[DFT (LDA)] BaTaSe3 (P63/mmc), Sc_Ba defect, 1 in 6: density of electronic states g(E) within roughly 0.4 eV on either side of the Fermi level = 0.410 states/eV per atom
[DFT-r2SCAN] SrMg2Cu4 (I4/mcm): Fermi-level density of states = 0.44 per eV per atom
[DFT-r2SCAN] MgCd2Se3 (Cc): theoretical minimum direct band gap = 1.742 eV
[DFT-r2SCAN] Zr8C3Bi2N3 (P-3m1) (remark: metallic, and in good metals electrons carry most of the heat): ratio of bulk modulus to shear modulus = 2.00, P-wave velocity V_P = 5.87 km s⁻¹, transverse acoustic velocity = 3.22 km s⁻¹, Debye sound velocity v_D = 3.59 km s⁻¹, θ_Debye = 429 K, glass limit of κ_lat = 1.1 W m-1 K-1